DFT results

Crystal  Space group  Functional  Remark  Result
L12 Pt3Ga  Pm-3m  r2SCAN meta-GGA  -  elastic constant (C11) 334 GPa; elastic constant (C12) 194 GPa; elastic constant (C44) 101 GPa
Zn2Ge2AsP3  C2  r2SCAN meta-GGA  -  elastic constant (C11) 150 GPa; elastic constant (C12) 56.7 GPa; elastic constant (C13) 36.5 GPa; elastic constant (C22) 129 GPa; elastic constant (C23) 56.0 GPa; elastic constant (C33) 149 GPa
RbYGeS4  P21/m  r2SCAN+rVV10  elastically unstable  elastic constant (C44) 10.6 GPa; elastic constant (C55) 12.5 GPa; elastic constant (C66) -24.8 GPa; elastic constant (C15) -10.1 GPa; elastic constant (C25) 0.6 GPa; elastic constant (C35) 0.8 GPa
Ca2Ni4GaSn3  P-4m2  r2SCAN meta-GGA  -  elastic constant (C11) 131 GPa; elastic constant (C12) 52.9 GPa; elastic constant (C13) 81.5 GPa; elastic constant (C33) 117 GPa; elastic constant (C44) 0.2 GPa; elastic constant (C66) 21.8 GPa
TbFe4P12  Im-3  r2SCAN meta-GGA  -  elastic constant (C11) 347 GPa; elastic constant (C12) 76.8 GPa; elastic constant (C44) 123 GPa
SiPN3  P2_1  r2SCAN meta-GGA  -  elastic constant (C44) 76.7 GPa; elastic constant (C55) 90.8 GPa; elastic constant (C66) 154 GPa; elastic constant (C15) 3.6 GPa; elastic constant (C25) -2.3 GPa; elastic constant (C35) -1.0 GPa
Ba9As4S15  R3m  r2SCAN+rVV10  -  elastic constant (C11) 58.4 GPa; elastic constant (C12) 24.3 GPa; elastic constant (C13) 25.7 GPa; elastic constant (C33) 54.2 GPa; elastic constant (C44) 19.1 GPa; elastic constant (C14) -5.2 GPa
C4H7LiO6  P2_1/c  r2SCAN+rVV10  -  elastic constant (C44) 4.1 GPa; elastic constant (C55) 14.9 GPa; elastic constant (C66) 6.6 GPa; elastic constant (C15) -2.0 GPa; elastic constant (C25) -0.9 GPa; elastic constant (C35) -0.2 GPa
Zr4GeN2S  P-6m2  r2SCAN meta-GGA  -  elastic constant (C11) 240 GPa; elastic constant (C12) 132 GPa; elastic constant (C13) 135 GPa; elastic constant (C33) 278 GPa; elastic constant (C44) 126 GPa
Ni5ZnAl4  P4/mmm  r2SCAN meta-GGA  -  elastic constant (C11) 218 GPa; elastic constant (C12) 155 GPa; elastic constant (C13) 155 GPa; elastic constant (C33) 212 GPa; elastic constant (C44) 132 GPa; elastic constant (C66) 132 GPa
RhPCl2  P3m1  r2SCAN+rVV10  -  elastic constant (C11) 122 GPa; elastic constant (C12) 42.5 GPa; elastic constant (C13) 13.2 GPa; elastic constant (C33) 48.2 GPa; elastic constant (C44) 7.5 GPa; elastic constant (C14) -3.4 GPa
C11H11BF2O3S  P-1  r2SCAN+rVV10  -  elastic constant (C11) 20.2 GPa; elastic constant (C12) 8.5 GPa; elastic constant (C13) 13.2 GPa; elastic constant (C22) 16.9 GPa; elastic constant (C23) 8.2 GPa; elastic constant (C33) 28.7 GPa
SrCu2Al5  Immm  r2SCAN meta-GGA  -  elastic constant (C44) 58.8 GPa; elastic constant (C55) 56.7 GPa; elastic constant (C66) 73.2 GPa
BaCuPS4  I-4  r2SCAN+rVV10  -  elastic constant (C11) 70.2 GPa; elastic constant (C12) 28.6 GPa; elastic constant (C13) 33.0 GPa; elastic constant (C33) 34.4 GPa; elastic constant (C44) 9.1 GPa; elastic constant (C66) 16.5 GPa
Cs3Bi2  C2/c  r2SCAN+rVV10  -  elastic constant (C11) 18.3 GPa; elastic constant (C12) 10.9 GPa; elastic constant (C13) 6.1 GPa; elastic constant (C22) 15.8 GPa; elastic constant (C23) 11.2 GPa; elastic constant (C33) 21.1 GPa
C6H18SSi2  C2/c  r2SCAN+rVV10  -  elastic constant (C11) 16.1 GPa; elastic constant (C12) 5.1 GPa; elastic constant (C13) 6.0 GPa; elastic constant (C22) 15.6 GPa; elastic constant (C23) 1.5 GPa; elastic constant (C33) 11.2 GPa
Y6In5Ga  Cmmm  r2SCAN meta-GGA  -  elastic constant (C11) 113 GPa; elastic constant (C12) 16.5 GPa; elastic constant (C13) 57.0 GPa; elastic constant (C22) 114 GPa; elastic constant (C23) 56.3 GPa; elastic constant (C33) 72.7 GPa
La6SiSb2S3  C2/m  r2SCAN+rVV10  -  elastic constant (C46) -10.6 GPa
Y6PtAs2S3  C2/m  r2SCAN meta-GGA  -  elastic constant (C46) -9.4 GPa
Ba4Au3Ge20  Pm-3n  r2SCAN meta-GGA  -  elastic constant (C11) 98.9 GPa; elastic constant (C12) 49.4 GPa; elastic constant (C44) 34.8 GPa
Sr3Si8P14  P2_1/c  r2SCAN meta-GGA  -  elastic constant (C44) 44.6 GPa; elastic constant (C55) 30.8 GPa; elastic constant (C66) 37.7 GPa; elastic constant (C15) -3.4 GPa; elastic constant (C25) -6.6 GPa; elastic constant (C35) -1.8 GPa
Ag2BiGeS4  Pmn2_1  r2SCAN+rVV10  elastically unstable  elastic constant (C11) 107 GPa; elastic constant (C12) 25.4 GPa; elastic constant (C13) 21.9 GPa; elastic constant (C22) 44.1 GPa; elastic constant (C23) 0.8 GPa; elastic constant (C33) 52.2 GPa
ZrRh  Cmcm  r2SCAN meta-GGA  -  elastic constant (C44) 91.7 GPa; elastic constant (C55) 68.1 GPa; elastic constant (C66) 43.7 GPa
V3AsTe3  P63/m  r2SCAN meta-GGA  -  elastic constant (C11) 82.2 GPa; elastic constant (C12) 18.2 GPa; elastic constant (C13) 20.6 GPa; elastic constant (C33) 108 GPa; elastic constant (C44) 44.8 GPa